Computed values

Au5MgSc4 [No. 123] was studied in r2SCAN, where its scandium 3d density of states at the Fermi energy per eV per scandium atom equals 0.79 and its gold 5d density of states at the Fermi energy per eV per gold atom equals 0.086.

Within r2SCAN, Ga12PdU4 [No. 229] is found to have a uranium 6d density of states at the Fermi energy per eV per uranium atom of 0.31, a uranium 5f density of states at the Fermi energy per eV per uranium atom of 0.66, a palladium 4d density of states at the Fermi energy per eV per palladium atom of 0.12, a gallium 4s density of states at the Fermi energy per eV per gallium atom of 0.022 and a gallium 4p density of states at the Fermi energy per eV per gallium atom of 0.11.

Within r2SCAN, TbGa3 [Pm-3m] is found to have a terbium 5d density of states at the Fermi energy per eV per terbium atom of 0.45, a gallium 4s density of states at the Fermi energy per eV per gallium atom of 0.12 and a gallium 4p density of states at the Fermi energy per eV per gallium atom of 0.27.

In2YCa3 [No. 26] was studied in r2SCAN, where its calcium 3d density of states at the Fermi energy per eV per calcium atom equals 0.49, its yttrium 4d density of states at the Fermi energy per eV per yttrium atom equals 1.03, its indium 5s density of states at the Fermi energy per eV per indium atom equals 0.014 and its indium 5p density of states at the Fermi energy per eV per indium atom equals 0.84.

Pt5ZrP [No. 123] was studied in r2SCAN, where its zirconium 4d density of states at the Fermi energy per eV per zirconium atom equals 0.23, its platinum 5d density of states at the Fermi energy per eV per platinum atom equals 0.27 and its phosphorus 3p density of states at the Fermi energy per eV per phosphorus atom equals 0.35.

Within r2SCAN, CaLaNi8B2 [P6/mmm] is found to have a calcium 3d density of states at the Fermi energy per eV per calcium atom of 0.092, a lanthanum 5d density of states at the Fermi energy per eV per lanthanum atom of 0.18, a lanthanum 4f density of states at the Fermi energy per eV per lanthanum atom of 0.036, a nickel 3d density of states at the Fermi energy per eV per nickel atom of 0.29 and a boron 2p density of states at the Fermi energy per eV per boron atom of 0.15.

Within r2SCAN, AuNdSb [No. 194] is found to have a neodymium 5d density of states at the Fermi energy per eV per neodymium atom of 0.078, a gold 5d density of states at the Fermi energy per eV per gold atom of 0.008, an antimony 5s density of states at the Fermi energy per eV per antimony atom of 0.010 and an antimony 5p density of states at the Fermi energy per eV per antimony atom of 0.020.

Within r2SCAN, CoPt3 [Cmmm] is found to have a cobalt 3d density of states at the Fermi energy per eV per cobalt atom of 0.39 and a platinum 5d density of states at the Fermi energy per eV per platinum atom of 0.66.

Within r2SCAN, MnCuTlS3 [No. 11] is found to have a thallium 6s density of states at the Fermi energy per eV per thallium atom of 0.032, a thallium 6p density of states at the Fermi energy per eV per thallium atom of 0.12, a copper 3d density of states at the Fermi energy per eV per copper atom of 0.33, a manganese 3d density of states at the Fermi energy per eV per manganese atom of 0.36 and a sulfur 3p density of states at the Fermi energy per eV per sulfur atom of 0.32.

Within r2SCAN, NiBaSi2 [No. 59] is found to have a barium 5d density of states at the Fermi energy per eV per barium atom of 0.43, a nickel 3d density of states at the Fermi energy per eV per nickel atom of 0.37 and a silicon 3p density of states at the Fermi energy per eV per silicon atom of 0.30.

Within r2SCAN, Mo3W2V3 [No. 71] is found to have a vanadium 3d density of states at the Fermi energy per eV per vanadium atom of 0.51, a tungsten 5d density of states at the Fermi energy per eV per tungsten atom of 0.29 and a molybdenum 4d density of states at the Fermi energy per eV per molybdenum atom of 0.39.

PdIr2Mg8 [No. 71] was studied in r2SCAN, where its iridium 5d density of states at the Fermi energy per eV per iridium atom equals 0.46 and its palladium 4d density of states at the Fermi energy per eV per palladium atom equals 0.12.

Within r2SCAN, Al3RuSc4 [No. 123] is found to have a scandium 3d density of states at the Fermi energy per eV per scandium atom of 0.46, a ruthenium 4d density of states at the Fermi energy per eV per ruthenium atom of 0.11 and an aluminum 3p density of states at the Fermi energy per eV per aluminum atom of 0.17.

ordered Mg0.5Zn0.5Ga3 [No. 123] was studied in r2SCAN, where its zinc 3d density of states at the Fermi energy per eV per zinc atom equals 0.011, its gallium 4s density of states at the Fermi energy per eV per gallium atom equals 0.11 and its gallium 4p density of states at the Fermi energy per eV per gallium atom equals 0.24.

marcasite CoS2 was studied in r2SCAN, where its cobalt 3d density of states at the Fermi energy per eV per cobalt atom equals 0.48 and its sulfur 3p density of states at the Fermi energy per eV per sulfur atom equals 0.22.

InCuPtNi [No. 216] was studied in r2SCAN, where its nickel 3d density of states at the Fermi energy per eV per nickel atom equals 0.92, its platinum 5d density of states at the Fermi energy per eV per platinum atom equals 0.35, its copper 3d density of states at the Fermi energy per eV per copper atom equals 0.12, its indium 5s density of states at the Fermi energy per eV per indium atom equals 0.053 and its indium 5p density of states at the Fermi energy per eV per indium atom equals 0.38.

Pt6Y2Ge [No. 164] was studied in r2SCAN, where its yttrium 4d density of states at the Fermi energy per eV per yttrium atom equals 0.23, its platinum 5d density of states at the Fermi energy per eV per platinum atom equals 0.23, its germanium 4s density of states at the Fermi energy per eV per germanium atom equals 0.12 and its germanium 4p density of states at the Fermi energy per eV per germanium atom equals 0.21.

Within r2SCAN, HfPt2Al3 [Pmc21] is found to have a hafnium 5d density of states at the Fermi energy per eV per hafnium atom of 0.72, a platinum 5d density of states at the Fermi energy per eV per platinum atom of 0.19 and an aluminum 3p density of states at the Fermi energy per eV per aluminum atom of 0.30.

Pt12AuSb3 [P4/mmm] was studied in r2SCAN, where its platinum 5d density of states at the Fermi energy per eV per platinum atom equals 0.46, its gold 5d density of states at the Fermi energy per eV per gold atom equals 0.12, its antimony 5s density of states at the Fermi energy per eV per antimony atom equals 0.023 and its antimony 5p density of states at the Fermi energy per eV per antimony atom equals 0.13.

Within r2SCAN, Mg2Pd5Sn [Pbam] is found to have a palladium 4d density of states at the Fermi energy per eV per palladium atom of 0.12, a tin 5s density of states at the Fermi energy per eV per tin atom of 0.070 and a tin 5p density of states at the Fermi energy per eV per tin atom of 0.34.

Within r2SCAN, SnIn2ZnBa [No. 44] is found to have a barium 5d density of states at the Fermi energy per eV per barium atom of 0.24, a zinc 3d density of states at the Fermi energy per eV per zinc atom of 0.006, an indium 5s density of states at the Fermi energy per eV per indium atom of 0.036, an indium 5p density of states at the Fermi energy per eV per indium atom of 0.29, a tin 5s density of states at the Fermi energy per eV per tin atom of 0.082 and a tin 5p density of states at the Fermi energy per eV per tin atom of 0.23.

Within r2SCAN, Ba5Ni2 [C2/c] is found to have a barium 5d density of states at the Fermi energy per eV per barium atom of 0.82 and a nickel 3d density of states at the Fermi energy per eV per nickel atom of 0.23.

Within r²SCAN+rVV10, Y4AgTeSe2 [P2/m] is found to have a silver 4d density of states at the Fermi energy per eV per silver atom of 0.040, an yttrium 4d density of states at the Fermi energy per eV per yttrium atom of 0.87, a tellurium 5s density of states at the Fermi energy per eV per tellurium atom of 0.006, a tellurium 5p density of states at the Fermi energy per eV per tellurium atom of 0.097 and a selenium 4p density of states at the Fermi energy per eV per selenium atom of 0.092.

Within r2SCAN, Rh3CrSe4 [No. 215] is found to have a chromium 3d density of states at the Fermi energy per eV per chromium atom of 0.63, a rhodium 4d density of states at the Fermi energy per eV per rhodium atom of 0.54 and a selenium 4p density of states at the Fermi energy per eV per selenium atom of 0.30.